Computed values

When Cs2PbTe2 (space group Ibam, orthorhombic) is calculated with DFT (r2SCAN), the volume of the unit cell is 1031 Å³ and the number of atoms in the cell is 20.

When Ta7WGe16 (space group P222, orthorhombic) is calculated with DFT (r2SCAN), the cell volume (Z = 1) is 387.8 Å³.